Computed values

Q: What does vdW-DF2 give for Zr3NiPdCuAl3 (P-6)?
A: The unit cell volume is 159.9 Å³ and the number of atoms in the cell is 9.

Q: What does r2SCAN meta-GGA give for rhombohedral YAuTe2 (R-3m, No. 166)?
A: The unit cell volume (hexagonal axes) is 447.8 Å³ and the number of formula units Z is 3.

Q: What does r²SCAN+D3(BJ) give for orthorhombic AlNbO4 (Pbcn, No. 60)?
A: The unit cell volume is 239.1 Å³ and the number of formula units Z is 4.

Q: What does optB86b-vdW give for MgSeI6 (P312)?
A: The unit cell volume (Z = 1) is 297.4 Å³.

Q: What does PET-MAD-S 1.6 (machine-learned potential) give for orthorhombic PbS2 (Pnnm, No. 58)?
A: The unit cell volume is 168.2 Å³ and the number of atoms in the cell is 6.

Task: estimate the HSE06 hybrid DFT result for tetragonal Mg3S2Se (P-4m2, No. 115).
Answer: unit cell volume 285.4 Å³ and number of atoms in the cell 12

Q: What does DFT (PBEsol) give for rhombohedral PbBi2TiO6 (R3, No. 146)?
A: The unit cell volume (hexagonal axes) is 447.3 Å³ and the number of atoms in the cell is 30.

Q: What does PET-OMat-S (machine-learned potential) give for RbScTe2 (R3m)?
A: The unit cell volume (hexagonal axes, Z = 3) is 418.3 Å³.

Task: estimate the HSE06 hybrid DFT result for cubic AuIn (Pm-3m, No. 221).
Answer: unit cell volume 41.66 Å³ and number of atoms in the cell 2

Task: estimate the PET-OMat-S (machine-learned potential) result for L12 PdAu3 (Pm-3m, No. 221).
Answer: unit cell volume 68.82 Å³ and number of atoms in the cell 4

Q: What does GFN1-xTB (tight binding) give for In4P2AsSb (P-42m)?
A: The unit cell volume (8 atoms) is 229.2 Å³.

Q: What does GFN1-xTB (tight binding) give for cubic AlP?
A: The unit cell volume is 172.0 Å³ and the number of formula units Z is 4.

Task: estimate the HSE06 hybrid DFT result for trigonal Cd6S2SeTe3 (P3m1, No. 156).
Answer: unit cell volume 369.7 Å³ and number of formula units Z 1

Q: What does rVV10 give for monoclinic GaSCl (P21/m, No. 11)?
A: The unit cell volume is 145.2 Å³ and the number of atoms in the cell is 6.

Q: What does r2SCAN meta-GGA give for BaAg8 (Imm2)?
A: The unit cell volume (Z = 2) is 406.4 Å³.

Q: What does r2SCAN meta-GGA give for tetragonal ScNiAsO (P4/nmm, No. 129)?
A: The unit cell volume (8 atoms) is 111.3 Å³.

Task: estimate the r²SCAN+rVV10 result for Sb4O5Br2 (P21/c).
Answer: unit cell volume (Z = 2) 451.7 Å³

Q: What does r²SCAN+U give for monoclinic MnVO4 (C2/m, No. 12)?
A: The unit cell volume (24 atoms) is 285.6 Å³.

Task: estimate the r²SCAN+rVV10 result for monoclinic Ge2Bi5 (P21/m, No. 11).
Answer: unit cell volume 1819 Å³ and number of atoms in the cell 56

Q: What does r2SCAN meta-GGA give for monoclinic AuSbTe (C2/m, No. 12)?
A: The unit cell volume is 317.5 Å³, the number of formula units Z is 4 and the volume per atom is 26.46 Å³.

Task: estimate the AM05 result for fcc Ir (Fm-3m, No. 225).
Answer: unit cell volume (4 atoms) 55.87 Å³

Q: What does DFT-LDA give for In8N5As3 (Pm)?
A: The unit cell volume (Z = 1) is 304.8 Å³ and the volume per atom is 19.05 Å³.

Q: What does r²SCAN+U give for monoclinic Na2AgCu3O6 (C2/m, No. 12)?
A: The unit cell volume (24 atoms) is 269.5 Å³.

Task: estimate the SCAN result for rock-salt CsH (Fm-3m, No. 225).
Answer: unit cell volume 256.2 Å³ and number of atoms in the cell 8